First-principles data

Crystal  Theory  Remark  Result  measured
F-43m ZnSe(100) on I-42d ZnSnAs2(100), fit 3  HSE06 hybrid DFT  not checked against measurements  valence offset (film less substrate) -0.64 eV; conduction offset (film less substrate) 1.04 eV  -
cubic Li2Se(110) grown on orthorhombic CaZrO3(010)  r2SCAN+rVV10 with HSE06 band edges  -  valence offset (film less substrate) 2.25 eV; conduction offset (film less substrate) 0.30 eV  -
R3m RbIO3(11-20) on I-42d CuGaSe2(110), fit 2  r2SCAN+rVV10 with HSE06 band edges  -  valence offset (film less substrate) -2.13 eV; conduction offset (film less substrate) 0.0978 eV  -
cubic BAs(110) grown on tetragonal AlGaAs2(100) [zincblende (110)], coincidence cell 2  r2SCAN+rVV10 with HSE06 band edges  -  valence offset (film less substrate) 0.863 eV; conduction offset (film less substrate) 0.867 eV  -
orthorhombic Sr2PdO3(001) grown on trigonal HfS2(0001)  r2SCAN+rVV10 with HSE06 band edges  -  valence offset (film less substrate) 0.734 eV; conduction offset (film less substrate) 0.918 eV  -
cubic SrS(100) grown on cubic BaZrO3(100), coincidence cell 2  r2SCAN+rVV10 with HSE06 band edges  -  valence offset (film less substrate) 1.33 eV; conduction offset (film less substrate) 0.0682 eV  -
rhombohedral TlErS2(0001) grown on monoclinic Bi2In4S9(101)  r2SCAN+rVV10 with HSE06 band edges  4f levels left out  valence offset (film less substrate) 1.29 eV  -
tetragonal AgInSe2(110) grown on cubic CdSe(110)  r2SCAN+rVV10 with HSE06 band edges  -  valence offset (film less substrate) 0.352 eV; conduction offset (film less substrate) -0.155 eV  -
tetragonal AlInP2(001) [zincblende (100)] grown on cubic Ar(100)  r2SCAN+rVV10 with HSE06 band edges  -  valence offset (film less substrate) 5.69 eV; conduction offset (film less substrate) -2.53 eV  -
orthorhombic YF3(101) grown on trigonal ZrSe2(0001)  r2SCAN+rVV10 with HSE06 band edges  -  valence offset (film less substrate) -4.79 eV; conduction offset (film less substrate) 4.68 eV  -
Fm-3m KI(100) on Fm-3m RbI(100), fit 2  r2SCAN+rVV10 with HSE06 band edges  -  valence offset (film less substrate) 0.0795 eV; conduction offset (film less substrate) 0.185 eV  -
tetragonal AgGaTe2(103) grown on hexagonal MoS2(0001)  r2SCAN+rVV10 with HSE06 band edges  -  valence offset (film less substrate) 0.61 eV; conduction offset (film less substrate) 0.23 eV  -
cubic BeTe(110) grown on orthorhombic RuAs2(010)  r2SCAN+rVV10 with HSE06 band edges  -  valence offset (film less substrate) 0.549 eV; conduction offset (film less substrate) 1.93 eV  -
cubic CuI(110) grown on cubic GaSb(110)  HSE06 hybrid DFT  not checked against measurements  valence offset (film less substrate) -0.72 eV; conduction offset (film less substrate) 1.17 eV  -
I41/amd GdVO4(110) on P21/c La2Si2O7(001)  r2SCAN+rVV10 with HSE06 band edges  4f levels left out  valence offset (film less substrate) -0.53 eV; conduction offset (film less substrate) -3.02 eV  -
orthorhombic SrCaSn(100) grown on cubic BeS(110)  r2SCAN+rVV10 with HSE06 band edges  -  valence offset (film less substrate) 3.02 eV; conduction offset (film less substrate) -0.44 eV  -
tetragonal ZrO2(001) grown on cubic Ca3BiN(100)  r2SCAN+rVV10 with HSE06 band edges  -  valence offset (film less substrate) -4.82 eV; conduction offset (film less substrate) 0.16 eV  -
tetragonal MgGeAs2(110) grown on tetragonal AgGaSe2(110)  r2SCAN+rVV10 with HSE06 band edges  not checked against measurements  valence offset (film less substrate) 0.36 eV; conduction offset (film less substrate) 0.48 eV  -
F-43m AlSb(110) on P2/c GdTaO4(010)  r2SCAN+rVV10 with HSE06 band edges  4f levels left out  valence offset (film less substrate) 4.37 eV; conduction offset (film less substrate) 0.32 eV  -
cubic Ca3SnO(100) grown on tetragonal AuBr(001)  r2SCAN+rVV10 with HSE06 band edges  -  valence offset (film less substrate) 0.833 eV; conduction offset (film less substrate) -1.43 eV  -
orthorhombic LaCrO3(100) grown on cubic InSb(110)  r2SCAN+rVV10 with HSE06 band edges  -  valence offset (film less substrate) -2.35 eV; conduction offset (film less substrate) 1.97 eV  -
R-3c Ga2O3(01-12) on 4H SiC(11-20)  r2SCAN+rVV10 with HSE06 band edges  -  valence offset (film less substrate) -2.31 eV; conduction offset (film less substrate) -0.820 eV  -
Fm-3m MgSe(100) on Pm-3m PbTiO3(100)  r2SCAN+rVV10 with HSE06 band edges  -  valence offset (film less substrate) 1.40 eV; conduction offset (film less substrate) 1.23 eV  -
F-43m CdS(100) on P-4m2 InGaAs2(001) [zincblende (100)], fit 4  r2SCAN+rVV10 with HSE06 band edges  not checked against measurements  valence offset (film less substrate) -1.20 eV; conduction offset (film less substrate) 0.35 eV  -
cubic GaAs(100) grown on orthorhombic CaSnO3(010), coincidence cell 3  r2SCAN+rVV10 with HSE06 band edges  -  valence offset (film less substrate) 2.92 eV; conduction offset (film less substrate) 0.0206 eV  -
monoclinic SrAl4O7(100) grown on monoclinic HfSe3(001)  r2SCAN+rVV10 with HSE06 band edges  -  valence offset (film less substrate) -0.84 eV; conduction offset (film less substrate) 3.92 eV  -
I41/amd HfSiO4(110) on Pnma Mg2SiO4(100)  r2SCAN+rVV10 with HSE06 band edges  -  valence offset (film less substrate) -2.87 eV; conduction offset (film less substrate) -2.37 eV  -
Amm2 BaTiO3(010) on Pm-3m SrTiO3(110), fit 2  r2SCAN+rVV10 with HSE06 band edges  -  valence offset (film less substrate) -0.0876 eV; conduction offset (film less substrate) 0.0923 eV  the interface of SrTiO3 with BaTiO3: valence band offset = 0 eV (in size)
cubic BAs(110) grown on cubic SrCl2(111)  r2SCAN+rVV10 with HSE06 band edges  -  valence offset (film less substrate) 3.37 eV; conduction offset (film less substrate) -1.52 eV  -
Pnma Sb2Se3(100) on F-43m InAs(100)  r2SCAN+rVV10 with HSE06 band edges  -  valence offset (film less substrate) -1.08 eV; conduction offset (film less substrate) -0.03 eV  -
tetragonal CaO2(001) grown on cubic BN(100)  r2SCAN+rVV10 with HSE06 band edges  -  valence offset (film less substrate) 0.217 eV; conduction offset (film less substrate) -0.465 eV  -
I4/mmm K2HgO2(001) on P41212 MgAs4(101)  r2SCAN+rVV10 with HSE06 band edges  -  valence offset (film less substrate) -0.52 eV; conduction offset (film less substrate) 1.36 eV  -